{"formula": "Sr₁₀(AsO₄)₆S", "sg": "#147", "xc": "r²SCAN", "hole mass (in the ab plane) [m_e]": 19}
{"formula": "La3AlVSe7", "sg": "P63", "xc": "r2SCAN with spin–orbit coupling", "magnetic anisotropy constant [MJ/m³]": -0.044, "magnetic anisotropy energy [meV per magnetic atom]": -0.084}
{"formula": "LuCuZrS₄", "sg": "#74", "xc": "r²SCAN", "nearest neighbours (Cu–S) [Å]": 2.31, "nearest neighbours (Zr–S) [Å]": 2.56, "nearest neighbours (Lu–S) [Å]": 2.65}
{"formula": "rock-salt TaC", "sg": "Fm-3m", "case": "As substituting for Ta, 1 in 27", "xc": "r²SCAN", "lattice constant a [Å]": 4.464, "mean distance from the doped site to its 6 nearest neighbours [Å]": 2.195, "change in volume per atom [%]": 0.127}
{"formula": "Na₃NiRh₃O₈", "sg": "#166", "xc": "r²SCAN", "Curie temperature [K]": 205, "mean field temperature [K]": 308, "Curie Weiss temperature [K]": -61, "magnon bandwidth [meV]": 357}
{"formula": "Y₃Ga₃AlGe₂", "sg": "#189", "xc": "r²SCAN", "volume [Å³/atom]": 20.3}
{"formula": "La₃IrNi₂Zn₃", "sg": "#189", "case": "(10-10) surface plane, 18.5 Å slab", "xc": "vdW-DF3-opt2", "work function [eV]": 2.98}
{"formula": "Ba₂SiAsP", "sg": "#59", "xc": "r2SCAN+rVV10", "states at the Fermi level per eV per atom of its element (Ba 5d)": 0.19, "states at the Fermi level per eV per atom of its element (Si 3p)": 0.27, "states at the Fermi level per eV per atom of its element (As 4s)": 0.002, "states at the Fermi level per eV per atom of its element (As 4p)": 0.13, "states at the Fermi level per eV per atom of its element (P 3p)": 0.19}
{"formula": "La₁₄Co₃Au₆", "sg": "#156", "xc": "r²SCAN", "energy of formation [eV/atom]": -0.46}
{"formula": "La₅Ir₃Ga₂", "sg": "#199", "xc": "r²SCAN", "energy of formation [eV/atom]": -0.80}
{"formula": "TiCu₂As₂", "sg": "#164", "case": "(01-11) surface plane, slab: large", "xc": "RPBE", "adsorption energy of H by RPBE [eV]": 0.59, "adsorption energy of CO by RPBE [eV]": -0.62, "adsorption energy of H less that of CO by RPBE [eV]": 1.20}
{"formula": "Cs₂BiInBr₆", "sg": "#14", "xc": "r2SCAN shifted to the HSE06 gap with spin–orbit coupling", "calculated onset above band gap [eV]": 0.00, "onset of direct absorption at 10 per μm [eV]": 1.67, "direct absorption at 589 nm [per μm]": 24, "efficiency of an ideal solar cell 0.5 μm thick by direct absorption [%]": 13.6}
{"formula": "CsBiS₂", "sg": "#166", "xc": "r2SCAN+rVV10", "electron mass (in the ab plane) [m_e]": 0.20, "electron mass (along c) [m_e]": 1.7}
{"formula": "Sc2GeO5", "sg": "C2/c", "xc": "the Bethe-Salpeter equation (on r2SCAN's bands)", "binding energy of the lowest singlet exciton by the Bethe-Salpeter equation [eV]": 0.841, "height of the lowest singlet exciton above the lowest triplet [meV]": 73.2, "best-polarised oscillator strength of the first bright exciton [per nm³]": 1.2, "total oscillator strength of the first bright exciton [per nm³]": 0.40, "separation of the lowest singlet from the first that isn't dark [meV]": 0.000, "height of the first bright exciton above the lowest singlet [meV]": 0.000}
{"formula": "Eu₂NbVO₆", "sg": "#14", "xc": "r2SCAN+U", "electron density of states mass [m_e]": 10, "effective density of conduction states at 300 K [per cm³]": 7.9e+20, "distance to the next conduction band of its spin [eV]": 0.68, "hole mass [m_e]": 40, "hole density of states mass [m_e]": 19, "effective density of valence states at 300 K [per cm³]": 2.1e+21}
{"formula": "K₂OsBr₆", "sg": "#12", "case": "(001) surface plane, 17.8 Å slab", "xc": "HSE06", "calculated band gap [eV]": 1.32}